Calculated properties

GGA-PBE run on CaAcRh4 (space group F-43m) finished: magnetic moment = 0.00 μB/formula unit
HSE06+D3 run on C14H8Fe2N6O4S4 (space group No. 2) (remark: other calculations of this phase find no net moment) finished: magnetic moment = 2.00 μB/formula unit
r²SCAN+U run on CuPdO3 (space group Cmmm) finished: magnetic moment = 0.00 μB/formula unit
GGA-PBEsol run on CuAgMnSnSe4 (space group No. 82) (remark: another spin order may be lower) finished: magnetic moment = 4.72 μB/formula unit
r²SCAN run on Sc15Si9C (space group P63mc) finished: magnetic moment = 0.00 μB/formula unit
r²SCAN run on Ir3SbO8 (space group No. 71) finished: magnetic moment = 0.00 μB/formula unit
GGA-PBEsol run on SmScSi (space group No. 139) finished: magnetic moment = 6.06 μB/formula unit
r²SCAN run on FeAl15Sn8O32 (space group P1) (remark: the magnetic order is undecided) finished: magnetic moment = 5.00 μB/formula unit